Formula, Space group, System, Theory, Remark, Result
Rb2MoOCl5, "I4mm, tetragonal", (110) plane strained biaxially by +1%, DFT-PBEsol, -, max. atomic spin moment m_s 0.807 μ_B; strain energy 0.222 meV per atom; direction-averaged in-plane stress σ_ip (positive for tension) 0.191 GPa
LiFeO3, "Pnna, orthorhombic", "(100) face, 9.5 Å thick film", DFT-r2SCAN, not the ground state, max. atomic spin moment m_s 2.246 μ_B
LiNbCoAl, "P4_2/mmc, tetragonal", -, DFT-HSE06, -, max. atomic spin moment m_s 1.611 μ_B
Np2S5, "P4_2/nmc, tetragonal", -, DFT-PBEsol, "doubtful: the k-mesh, or the interpolation on it, may be too coarse", max. atomic spin moment m_s 2.956 μ_B